With PBE+D3(BJ), we obtain for VSSe (P3m1) a cell volume V (Z = 4) of 208.8 Å³.

Calculations on ordered Mg0.2Cd0.4Hg0.4Se (I-4m2) with PET-OMAD-S (machine-learned potential) yield a volume of the conventional unit cell (20 atoms) of 560.0 Å³.

With r2SCAN, we obtain for Cu3Nb(PO4)4 (Pm) a unit-cell volume (24 atoms) of 303.8 Å³.

With r2SCAN+rVV10, we obtain for KHgSnBr5 (C2/c) a conventional cell volume (Z = 4) of 1142 Å³ and a volume per atom of 35.69 Å³.

With r2SCAN, we obtain for SrNb2Au2 (I4/mmm) a cell volume V (Z = 2) of 221.3 Å³ and a volume per atom of 22.13 Å³.

With PBEsol, we obtain for Ag2HgSnSTe3 (Cm) a unit cell volume of 485.3 Å³, a number of formula units Z of 2 and a volume per atom of 30.33 Å³.

With r2SCAN+rVV10, we obtain for Ti8N5 (P-4m2) a cell volume V of 149.1 Å³, a number of atoms in the cell of 13 and a volume per atom of 11.47 Å³.

Calculations on La2Zr3Ge4 (Pnma) with r2SCAN yield a unit cell volume (36 atoms) of 817.2 Å³ and a volume per atom of 22.70 Å³.